First-principles data

We ran r²SCAN on Sc2Zr3Zn3 in Immm, #71 and found that its cell volume is 314.6 Å³, its number of atoms in the cell is 16 and its volume per atom is 19.66 Å³.
When Ba3Ge2Sb2 in Immm, #71 is calculated with r2SCAN+rVV10, the cell volume (14 atoms) is 489.6 Å³ and the volume per atom is 34.97 Å³.
When Mn3Co4Ga in I4/mmm, #139 is calculated with r²SCAN, the cell volume is 182.9 Å³ and the number of atoms in the cell is 16.
When B3AlP3As in Amm2, #38 is calculated with WC, the cell volume is 228.1 Å³, the number of atoms in the cell is 16 and the volume per atom is 14.26 Å³.
When SnSi3CGe3 in R3m, #160 is calculated with LDA, the cell volume (hexagonal axes, Z = 3) is 459.8 Å³.
We ran r²SCAN on K2CrMnAs2 in Pccm and found that its cell volume (12 atoms) is 297.6 Å³.
When cubic K2SnCl6 in Fm-3m is calculated with WC, the cell volume (Z = 4) is 960.0 Å³ and the volume per atom is 26.67 Å³.
When K3Ag3Bi2 in P-6m2, #187 is calculated with PBE, the cell volume is 265.1 Å³, the number of atoms in the cell is 8 and the volume per atom is 33.14 Å³.